First-principles data

## Na3Sc2(PO4)3 [Cc, No. 9]
DFT (r2SCAN) results
nearest-neighbour bond length d(P–O): 1.53 Å
nearest-neighbour bond length d(Sc–O): 2.02 Å
nearest-neighbour bond length d(Na–O): 2.34 Å

## K2CuNbSe4 [Fddd, No. 70]
r2SCAN+rVV10 results
nearest-neighbour bond length d(Nb–Se): 2.41 Å
nearest-neighbour bond length d(Cu–Se): 2.44 Å
nearest-neighbour bond length d(K–Se): 3.45 Å

## C17H19NO3 [P2_1, No. 4]
r2SCAN+rVV10 results
nearest-neighbour bond length d(H–O): 0.99 Å
nearest-neighbour bond length d(H–N): 1.03 Å
nearest-neighbour bond length d(C–H): 1.08 Å
nearest-neighbour bond length d(C–O): 1.28 Å
C–C nearest-neighbor distance: 1.37 Å

## Rb2CuZnF6 [Pmmm, No. 47]
r2SCAN+U results
nearest-neighbour bond length d(Cu–F): 1.99 Å
nearest-neighbour bond length d(Zn–F): 1.99 Å
nearest-neighbour bond length d(Rb–F): 2.87 Å

## KBaBiPoO6 [P21/m]
DFT (r2SCAN) results
nearest-neighbour bond length d(Po–O): 2.05 Å
nearest-neighbour bond length d(Bi–O): 2.24 Å
nearest-neighbour bond length d(Ba–O): 2.83 Å
nearest-neighbour bond length d(K–O): 2.88 Å

## CaY3Ir8 [R3m, No. 160]
DFT (r2SCAN) results
Ir–Ir nearest-neighbor distance: 2.65 Å
nearest-neighbour bond length d(Y–Ir): 3.09 Å
nearest-neighbour bond length d(Ca–Ir): 3.12 Å

## elpasolite Cs2NaEuCl6
r2SCAN+rVV10 results
nearest-neighbour bond length d(Eu–Cl): 2.67 Å
nearest-neighbour bond length d(Na–Cl): 2.70 Å
nearest-neighbour bond length d(Cs–Cl): 3.79 Å

## HfTiRu2H6 [Amm2, No. 38]
DFT (r2SCAN) results
nearest-neighbour bond length d(Ru–H): 1.67 Å
nearest-neighbour bond length d(Ti–H): 2.14 Å
nearest-neighbour bond length d(Hf–H): 2.20 Å

## BiCmTe3 [R3m, No. 160]
r2SCAN+rVV10 results
nearest-neighbour bond length d(Bi–Te): 3.04 Å
nearest-neighbour distance d(Cm–Te): 3.04 Å

## LaPdBi2 [P4/nmm, No. 129]
r2SCAN+rVV10 results
nearest-neighbour bond length d(Pd–Bi): 2.79 Å
Bi–Bi nearest-neighbor distance: 3.30 Å
nearest-neighbour bond length d(La–Pd): 3.31 Å

## SrHfS3 [C2/m, No. 12]
DFT (r2SCAN) results
nearest-neighbour bond length d(Hf–S): 2.42 Å
nearest-neighbour bond length d(Sr–S): 3.00 Å

## TlPdPS4 [I4/mcm, No. 140]
r2SCAN+rVV10 results
nearest-neighbour bond length d(P–S): 2.05 Å
nearest-neighbour bond length d(Pd–S): 2.33 Å
nearest-neighbour bond length d(Tl–S): 3.29 Å

## Ba3CeMnS6 [R-3c, No. 167]
r2SCAN+rVV10 results
nearest-neighbour bond length d(Mn–S): 2.58 Å
nearest-neighbour bond length d(Ce–S): 2.75 Å
nearest-neighbour bond length d(Ba–S): 3.15 Å

## CoCuSn6 [R-3, No. 148]
DFT (r2SCAN) results
nearest-neighbour bond length d(Co–Sn): 2.50 Å
nearest-neighbour bond length d(Cu–Sn): 2.65 Å

## CsNaThTe3 [P2_1/m, No. 11]
r2SCAN+rVV10 results
nearest-neighbour bond length d(Na–Te): 3.01 Å
nearest-neighbour bond length d(Th–Te): 3.06 Å
nearest-neighbour bond length d(Cs–Te): 3.83 Å

## CuTe2 [Pnnm, No. 58]
r2SCAN+rVV10 results
nearest-neighbour bond length d(Cu–Te): 2.72 Å

## Li3MnV2Se6 [C2/m, No. 12]
DFT (r2SCAN) results
nearest-neighbour bond length d(V–Se): 2.47 Å
nearest-neighbour bond length d(Mn–Se): 2.59 Å
nearest-neighbour bond length d(Li–Se): 2.67 Å

## SrAl2SiO3N2 [P212121]
DFT (r2SCAN) results
nearest-neighbour bond length d(Si–O): 1.66 Å
nearest-neighbour bond length d(Si–N): 1.72 Å
nearest-neighbour bond length d(Al–O): 1.74 Å
nearest-neighbour bond length d(Sr–O): 2.50 Å

## LaPdGa [P-62m]
DFT (r2SCAN) results
nearest-neighbour bond length d(Pd–Ga): 2.69 Å
nearest-neighbour bond length d(La–Pd): 3.05 Å

## Ca4CuZn [P4/mmm, No. 123]
DFT (r2SCAN) results
nearest-neighbour bond length d(Ca–Cu): 3.09 Å
nearest-neighbour bond length d(Ca–Zn): 3.14 Å

## Ag7Zn2In2 [Imm2, No. 44]
DFT (r2SCAN) results
nearest-neighbour bond length d(Ag–Zn): 2.65 Å
Zn–Zn nearest-neighbor distance: 2.69 Å
nearest-neighbour bond length d(Ag–In): 2.77 Å
Ag–Ag nearest-neighbor distance: 2.79 Å

## CaLaAgS3 [Cmcm, No. 63]
DFT (r2SCAN) results
nearest-neighbour bond length d(Ag–S): 2.50 Å
nearest-neighbour bond length d(Ca–S): 2.87 Å
nearest-neighbour bond length d(La–S): 2.89 Å

## monoclinic AgO
DFT (r2SCAN) results
nearest-neighbour bond length d(Ag–O): 2.03 Å

## NaLiSn2Se4 [Fmm2, No. 42]
r2SCAN+rVV10 results
nearest-neighbour bond length d(Li–Se): 2.54 Å
nearest-neighbour bond length d(Sn–Se): 2.68 Å
nearest-neighbour bond length d(Na–Se): 2.80 Å